First-principles data

compound  space group  theory  remark  result
C10H4Br2N4S4  P21/c  LDA  -  cell volume (Z = 2) 663.6 Å³
CsTlTiF6  P3m1  LDA  doubtful: it relaxed to a cell whose proportions differ from the given one's by over 8%  unit cell volume 140.5 Å³; number of atoms in the cell 9
Sc3Ir3Co3Al2In  Imm2  HSE06  -  conventional cell volume (Z = 2) 349.4 Å³; volume per atom 14.56 Å³
YScCTe  P63mc  r2SCAN  -  conventional cell volume 163.2 Å³; number of atoms in the cell 8; volume per atom 20.40 Å³